Computed values

Formula & Functional & Remark & Result \\
\hline
Ge9Sb17Te10Se64 glass (at.%) & r²SCAN+rVV10 & a learned potential made the glass; this method failed its lab check; its conductivities tend to be low & thermal conductivity at 600 K from Allen-Feldman theory 0.149 W m⁻¹ K⁻¹ \\
La0.53Al0.29Sr0.18O1.097N0.209 glass & r²SCAN+rVV10 & a learned potential made the glass; this method failed its lab check; its conductivities tend to be low & thermal conductivity at 600 K from Allen-Feldman theory 0.777 W m⁻¹ K⁻¹ \\
(Ta2O5)0.201(GeO2)0.39(SiO2)0.312(Nb2O5)0.097 glass & r²SCAN+rVV10 & a learned potential made the glass; the cells have voids; this method failed its lab check; its conductivities tend to be low & thermal conductivity at 100 K from Allen-Feldman theory 0.353 W m⁻¹ K⁻¹; thermal conductivity at 150 K from Allen-Feldman theory 0.458 W m⁻¹ K⁻¹; thermal conductivity at 200 K from Allen-Feldman theory 0.527 W m⁻¹ K⁻¹; thermal conductivity at 250 K from Allen-Feldman theory 0.578 W m⁻¹ K⁻¹; thermal conductivity at 400 K from Allen-Feldman theory 0.669 W m⁻¹ K⁻¹; thermal conductivity at 500 K from Allen-Feldman theory 0.701 W m⁻¹ K⁻¹ \\
Se60As20Te20 glass & r²SCAN+rVV10 & a learned potential made the glass; this method failed its lab check; its conductivities tend to be low & thermal conductivity at 100 K from Allen-Feldman theory 0.133 W m⁻¹ K⁻¹; thermal conductivity at 150 K from Allen-Feldman theory 0.138 W m⁻¹ K⁻¹; thermal conductivity at 200 K from Allen-Feldman theory 0.141 W m⁻¹ K⁻¹; thermal conductivity at 250 K from Allen-Feldman theory 0.142 W m⁻¹ K⁻¹; thermal conductivity at 400 K from Allen-Feldman theory 0.143 W m⁻¹ K⁻¹; thermal conductivity at 500 K from Allen-Feldman theory 0.144 W m⁻¹ K⁻¹ \\
As37Te40Se23 glass (at.%) & r²SCAN+rVV10 & a learned potential made the glass; this method failed its lab check; its conductivities tend to be low & thermal conductivity at 600 K from Allen-Feldman theory 0.133 W m⁻¹ K⁻¹ \\
amorphous Zn43Sn37In20 oxide & r²SCAN+rVV10 & a learned potential made the glass; this method failed its lab check; its conductivities tend to be low & thermal conductivity at 100 K from Allen-Feldman theory 0.452 W m⁻¹ K⁻¹; thermal conductivity at 150 K from Allen-Feldman theory 0.594 W m⁻¹ K⁻¹; thermal conductivity at 200 K from Allen-Feldman theory 0.692 W m⁻¹ K⁻¹; thermal conductivity at 250 K from Allen-Feldman theory 0.759 W m⁻¹ K⁻¹; thermal conductivity at 400 K from Allen-Feldman theory 0.861 W m⁻¹ K⁻¹; thermal conductivity at 500 K from Allen-Feldman theory 0.891 W m⁻¹ K⁻¹ \\
amorphous Sb22Se78 & r²SCAN+rVV10 & this method failed its lab check; its conductivities tend to be low & thermal conductivity at 100 K from Allen-Feldman theory 0.130 W m⁻¹ K⁻¹; thermal conductivity at 150 K from Allen-Feldman theory 0.136 W m⁻¹ K⁻¹; thermal conductivity at 200 K from Allen-Feldman theory 0.139 W m⁻¹ K⁻¹; thermal conductivity at 250 K from Allen-Feldman theory 0.140 W m⁻¹ K⁻¹; thermal conductivity at 400 K from Allen-Feldman theory 0.141 W m⁻¹ K⁻¹; thermal conductivity at 500 K from Allen-Feldman theory 0.142 W m⁻¹ K⁻¹ \\
(Al2O3)0.626(SiO2)0.374 glass & r²SCAN+rVV10 & a learned potential made the glass; this method failed its lab check; its conductivities tend to be low & thermal conductivity at 600 K from Allen-Feldman theory 1.60 W m⁻¹ K⁻¹ \\
Sn14Ge32S54 glass (at.%) & r²SCAN+rVV10 & a learned potential made the glass; this method failed its lab check; its conductivities tend to be low & thermal conductivity at 600 K from Allen-Feldman theory 0.241 W m⁻¹ K⁻¹ \\
amorphous Sn74Si10Al9W7 oxide & r²SCAN+rVV10 & a learned potential made the glass; this method failed its lab check; its conductivities tend to be low & thermal conductivity at 100 K from Allen-Feldman theory 0.376 W m⁻¹ K⁻¹; thermal conductivity at 150 K from Allen-Feldman theory 0.497 W m⁻¹ K⁻¹; thermal conductivity at 200 K from Allen-Feldman theory 0.580 W m⁻¹ K⁻¹; thermal conductivity at 250 K from Allen-Feldman theory 0.638 W m⁻¹ K⁻¹; thermal conductivity at 400 K from Allen-Feldman theory 0.732 W m⁻¹ K⁻¹; thermal conductivity at 500 K from Allen-Feldman theory 0.761 W m⁻¹ K⁻¹ \\
(SiO2)0.974(La2O3)0.026 glass & r²SCAN+rVV10 & a learned potential made the glass; the cells have voids; this method failed its lab check; its conductivities tend to be low & thermal conductivity at 600 K from Allen-Feldman theory 1.04 W m⁻¹ K⁻¹ \\
amorphous Zn77W14Ga9 oxide & r²SCAN+rVV10 & a learned potential made the glass; this method failed its lab check; its conductivities tend to be low & thermal conductivity at 100 K from Allen-Feldman theory 0.413 W m⁻¹ K⁻¹; thermal conductivity at 150 K from Allen-Feldman theory 0.522 W m⁻¹ K⁻¹; thermal conductivity at 200 K from Allen-Feldman theory 0.594 W m⁻¹ K⁻¹; thermal conductivity at 250 K from Allen-Feldman theory 0.642 W m⁻¹ K⁻¹; thermal conductivity at 400 K from Allen-Feldman theory 0.717 W m⁻¹ K⁻¹; thermal conductivity at 500 K from Allen-Feldman theory 0.740 W m⁻¹ K⁻¹ \\
amorphous Hf58Sc23Si14Al5 oxynitride with 50% N & r²SCAN+rVV10 & a learned potential made the glass; this method failed its lab check; its conductivities tend to be low & thermal conductivity at 600 K from Allen-Feldman theory 0.917 W m⁻¹ K⁻¹ \\
(Al2O3)0.562(SiO2)0.344(BaO)0.094 glass & r²SCAN+rVV10 & a learned potential made the glass; this method failed its lab check; its conductivities tend to be low & thermal conductivity at 100 K from Allen-Feldman theory 0.457 W m⁻¹ K⁻¹; thermal conductivity at 150 K from Allen-Feldman theory 0.699 W m⁻¹ K⁻¹; thermal conductivity at 200 K from Allen-Feldman theory 0.880 W m⁻¹ K⁻¹; thermal conductivity at 250 K from Allen-Feldman theory 1.01 W m⁻¹ K⁻¹; thermal conductivity at 400 K from Allen-Feldman theory 1.24 W m⁻¹ K⁻¹; thermal conductivity at 500 K from Allen-Feldman theory 1.31 W m⁻¹ K⁻¹ \\
(HfO2)0.575(Y2O3)0.198(SiO2)0.228 glass & r²SCAN+rVV10 & a learned potential made the glass; this method failed its lab check; its conductivities tend to be low & thermal conductivity at 100 K from Allen-Feldman theory 0.397 W m⁻¹ K⁻¹; thermal conductivity at 150 K from Allen-Feldman theory 0.538 W m⁻¹ K⁻¹; thermal conductivity at 200 K from Allen-Feldman theory 0.640 W m⁻¹ K⁻¹; thermal conductivity at 250 K from Allen-Feldman theory 0.711 W m⁻¹ K⁻¹; thermal conductivity at 400 K from Allen-Feldman theory 0.825 W m⁻¹ K⁻¹; thermal conductivity at 500 K from Allen-Feldman theory 0.861 W m⁻¹ K⁻¹ \\
C74H26 glass (1.792 g/cc) & r²SCAN+rVV10 & a learned potential made the glass; this method failed its lab check; its conductivities tend to be low & thermal conductivity at 600 K from Allen-Feldman theory 1.54 W m⁻¹ K⁻¹ \\
Ge11As14Te27Se48 glass (at.%) & r²SCAN+rVV10 & a learned potential made the glass; this method failed its lab check; its conductivities tend to be low & thermal conductivity at 100 K from Allen-Feldman theory 0.117 W m⁻¹ K⁻¹; thermal conductivity at 150 K from Allen-Feldman theory 0.121 W m⁻¹ K⁻¹; thermal conductivity at 200 K from Allen-Feldman theory 0.123 W m⁻¹ K⁻¹; thermal conductivity at 250 K from Allen-Feldman theory 0.124 W m⁻¹ K⁻¹; thermal conductivity at 400 K from Allen-Feldman theory 0.125 W m⁻¹ K⁻¹; thermal conductivity at 500 K from Allen-Feldman theory 0.125 W m⁻¹ K⁻¹ \\
(TiO2)0.837(Nb2O5)0.163 glass & r²SCAN+rVV10 & a learned potential made the glass; this method failed its lab check; its conductivities tend to be low & thermal conductivity at 100 K from Allen-Feldman theory 0.477 W m⁻¹ K⁻¹; thermal conductivity at 150 K from Allen-Feldman theory 0.686 W m⁻¹ K⁻¹; thermal conductivity at 200 K from Allen-Feldman theory 0.838 W m⁻¹ K⁻¹; thermal conductivity at 250 K from Allen-Feldman theory 0.948 W m⁻¹ K⁻¹; thermal conductivity at 400 K from Allen-Feldman theory 1.13 W m⁻¹ K⁻¹; thermal conductivity at 500 K from Allen-Feldman theory 1.19 W m⁻¹ K⁻¹ \\
amorphous Ga17Te77Se6 & r²SCAN+rVV10 & a learned potential made the glass; this method failed its lab check; its conductivities tend to be low & thermal conductivity at 600 K from Allen-Feldman theory 0.132 W m⁻¹ K⁻¹ \\
(TiO2)0.701(Nb2O5)0.169(Bi2O3)0.13 glass & r²SCAN+rVV10 & a learned potential made the glass; this method failed its lab check; its conductivities tend to be low & thermal conductivity at 600 K from Allen-Feldman theory 1.03 W m⁻¹ K⁻¹ \\
amorphous C55H35Si10 at 2.283 g/cm³ & r²SCAN+rVV10 & a learned potential made the glass; the glass is under strong stress; this method failed its lab check; its conductivities tend to be low & thermal conductivity at 100 K from Allen-Feldman theory 0.386 W m⁻¹ K⁻¹; thermal conductivity at 150 K from Allen-Feldman theory 0.613 W m⁻¹ K⁻¹; thermal conductivity at 200 K from Allen-Feldman theory 0.798 W m⁻¹ K⁻¹; thermal conductivity at 250 K from Allen-Feldman theory 0.944 W m⁻¹ K⁻¹; thermal conductivity at 400 K from Allen-Feldman theory 1.22 W m⁻¹ K⁻¹; thermal conductivity at 500 K from Allen-Feldman theory 1.33 W m⁻¹ K⁻¹ \\
(Al2O3)0.389(SiO2)0.319(CaO)0.292 glass & r²SCAN+rVV10 & a learned potential made the glass; this method failed its lab check; its conductivities tend to be low & thermal conductivity at 100 K from Allen-Feldman theory 0.482 W m⁻¹ K⁻¹; thermal conductivity at 150 K from Allen-Feldman theory 0.697 W m⁻¹ K⁻¹; thermal conductivity at 200 K from Allen-Feldman theory 0.848 W m⁻¹ K⁻¹; thermal conductivity at 250 K from Allen-Feldman theory 0.955 W m⁻¹ K⁻¹; thermal conductivity at 400 K from Allen-Feldman theory 1.13 W m⁻¹ K⁻¹; thermal conductivity at 500 K from Allen-Feldman theory 1.19 W m⁻¹ K⁻¹ \\
(Ta2O5)0.8(Al2O3)0.12(Nb2O5)0.08 glass & r²SCAN+rVV10 & a learned potential made the glass; this method failed its lab check; its conductivities tend to be low & thermal conductivity at 600 K from Allen-Feldman theory 0.795 W m⁻¹ K⁻¹ \\
As19Te34Se47 glass (at.%) & r²SCAN+rVV10 & a learned potential made the glass; this method failed its lab check; its conductivities tend to be low & thermal conductivity at 100 K from Allen-Feldman theory 0.128 W m⁻¹ K⁻¹; thermal conductivity at 150 K from Allen-Feldman theory 0.133 W m⁻¹ K⁻¹; thermal conductivity at 200 K from Allen-Feldman theory 0.135 W m⁻¹ K⁻¹; thermal conductivity at 250 K from Allen-Feldman theory 0.136 W m⁻¹ K⁻¹; thermal conductivity at 400 K from Allen-Feldman theory 0.137 W m⁻¹ K⁻¹; thermal conductivity at 500 K from Allen-Feldman theory 0.138 W m⁻¹ K⁻¹ \\